HfPdZr in P4/mmm / r2SCAN meta-GGA / hull distance: 0.0 meV per atom / cohesive energy (E_coh): 5.89 eV per atom / N(EF): 0.57 per eV per atom / bare electronic specific heat coefficient γ: 4.02 mJ/(mol K²) / volumetric mass density: 10.6 g cm⁻³ / energy of formation including the spin-orbit interaction: -0.505 eV per atom
Cu5SnTh in Pnma / r2SCAN meta-GGA / hull distance: 3 meV per atom / cohesive energy (E_coh): 4.33 eV per atom / N(EF): 0.29 per eV per atom / bare electronic specific heat coefficient γ: 4.83 mJ/(mol K²) / volumetric mass density: 10.01 g cm⁻³ / energy of formation including the spin-orbit interaction: -0.238 eV per atom
barium zinc oxysulfide (BaZnOS) in Cmcm / r2SCAN meta-GGA / isochoric heat capacity CV at T = 50 K: 26.8 J/(mol K) / isochoric heat capacity CV at T = 100 K: 56.8 J/(mol K) / isochoric heat capacity CV at T = 200 K: 81.6 J/(mol K) / isochoric heat capacity CV at T = 298 K: 90.0 J/(mol K) / isochoric heat capacity CV at T = 600 K: 97.2 J/(mol K) / isochoric heat capacity CV at T = 1000 K: 98.8 J/(mol K)
AuH2Ti2 in I4/mmm / PBEsol+DMFT / electronic heat capacity coefficient: 15.045 mJ/(mol K²)
As2GeSn in Ima2 / r2SCAN meta-GGA / hull distance: 102 meV per atom / cohesive energy (E_coh): 3.19 eV per atom / N(EF): 0.30 per eV per atom / bare electronic specific heat coefficient γ: 2.84 mJ/(mol K²) / volumetric mass density: 6.22 g cm⁻³ / energy of formation including the spin-orbit interaction: 0.035 eV per atom
Y3Rh7Si4 in C2/m / r2SCAN meta-GGA / hull distance: 39 meV per atom / cohesive energy (E_coh): 6.01 eV per atom / N(EF): 0.36 per eV per atom / bare electronic specific heat coefficient γ: 12.0 mJ/(mol K²) / volumetric mass density: 8.09 g cm⁻³
MoAl5 in P6322 / PBEsol+DMFT / electronic heat capacity coefficient: 2.604 mJ/(mol K²)
BiNPr2 in P4/nmm / r²SCAN+rVV10 (remark: 4f levels left out) / hull distance: 7 meV per atom / N(EF): 0.13 per eV per atom / bare electronic specific heat coefficient γ: 1.20 mJ/(mol K²) / volumetric mass density: 7.88 g cm⁻³ / energy of formation including the spin-orbit interaction: -1.377 eV per atom
La3MgPd12 in P4/mmm / r2SCAN meta-GGA / hull distance: 15 meV per atom / cohesive energy (E_coh): 4.64 eV per atom / N(EF): 0.47 per eV per atom / bare electronic specific heat coefficient γ: 17.6 mJ/(mol K²) / volumetric mass density: 10.05 g cm⁻³
In5Pt3Sc2 in Cmc21 / r2SCAN meta-GGA / hull distance: 72 meV per atom / cohesive energy (E_coh): 4.45 eV per atom / N(EF): 0.52 per eV per atom / bare electronic specific heat coefficient γ: 12.3 mJ/(mol K²) / volumetric mass density: 10.12 g cm⁻³ / energy of formation including the spin-orbit interaction: -0.727 eV per atom
NiTa in P4/nmm / PBEsol+DMFT / electronic heat capacity coefficient: 2.870 mJ/(mol K²)
CaMoN3 in C2/m / r2SCAN meta-GGA / isochoric heat capacity CV at T = 50 K: 12.0 J/(mol K) / isochoric heat capacity CV at T = 100 K: 37.5 J/(mol K) / isochoric heat capacity CV at T = 200 K: 72.5 J/(mol K) / isochoric heat capacity CV at T = 298 K: 91.5 J/(mol K) / isochoric heat capacity CV at T = 600 K: 113.5 J/(mol K) / isochoric heat capacity CV at T = 1000 K: 120.0 J/(mol K)